Calculated properties

| Formula | Symmetry | Theory | Result |
|---|---|---|---|
| O4VZn2 | C2/m | r²SCAN+U | C46 -12.9 GPa |
| Ba2PdAg | P21/m | r2SCAN | C44 14.6 GPa; C55 12.1 GPa; C66 16.9 GPa; C15 -3.1 GPa; C25 -1.0 GPa; C35 -1.4 GPa |